## ZrTiSi2 (Pmn21)
PET-MAD-S 1.6 (machine-learned potential) results
conventional cell volume: 130.2 Å³
number of formula units Z: 2
volume per atom: 16.27 Å³

## MgZn5O6 (P-4m2)
rigid-ion Morse (force field) results
conventional cell volume (12 atoms): 173.2 Å³
volume per atom: 14.43 Å³

## CaLaNS (R3m)
GGA-PBEsol results
conventional cell volume (hexagonal axes, 12 atoms): 241.4 Å³
volume per atom: 20.12 Å³

## rhombohedral AlSiS (R-3m, #166)
r²SCAN+rVV10 results
conventional cell volume (hexagonal axes): 384.3 Å³
number of formula units Z: 6

## α-PbO2-type SnO2 (Pbcn)
GGA-PBE results
conventional cell volume (Z = 4): 148.5 Å³
volume per atom: 12.37 Å³

## orthorhombic La4BiSb (Cmcm, #63)
SevenNet-l3i5 (machine-learned potential) results
conventional cell volume: 810.6 Å³
number of atoms in the cell: 24

## monoclinic CaPb2Te3 (C2/c, #15)
PET-MAD-S 1.6 (machine-learned potential) results
conventional cell volume: 821.0 Å³
number of atoms in the cell: 24
volume per atom: 34.21 Å³

## monoclinic Na2USe3 (C2/m, #12)
r²SCAN+U results
conventional cell volume: 635.3 Å³
number of formula units Z: 4